ScZrRu2 (space group Fm-3m), pair: Sc Zr | a learned potential, in random cells that it relaxed and DFT didn't | ordering energy from a machine-learning potential, with cells relaxed by the potential rather than by DFT 6 meV per atom
ZnGa2SiSb4 (space group I-42m), pair: Ga Zn | a learned potential, in random cells that it relaxed and DFT didn't | ordering energy from a machine-learning potential, with cells relaxed by the potential rather than by DFT 14 meV per atom